Crystal & Symmetry & System & Theory & Remark & Result \\
\hline
ScVO$_2$(SeO$_3$)$_2$ & P2$_1$/c & Cl substitutional on O, on the 4e position, fractional coordinates 0.42, 0.06, 0.13 & r2SCAN with HSE06 band edges & - & emission FWHM at 300 K for electron capture in charge state +1 0.60 eV \\
2H-CuAlO$_2$ & - & Mg substitutional on Cu & r2SCAN with HSE06 band edges & - & photoluminescence linewidth at 300 K for recombination of a valence-band hole with the defect in charge state 0 0.41 eV \\
K$_3$Na$_2$SnP$_3$ & Cmce & missing Sn atom & r2SCAN+rVV10 with HSE06 band edges & further charges may be stable & emission FWHM at 300 K for electron capture in charge state +1 0.40 eV \\
ordered Ca$_3$BiAs$_{0.5}$P$_{0.5}$ & P2$_1$/c & C substitutional on Bi & r2SCAN+rVV10 with HSE06 band edges & - & photoluminescence linewidth at 300 K for recombination of a valence-band hole with the defect in charge state -1 0.34 eV \\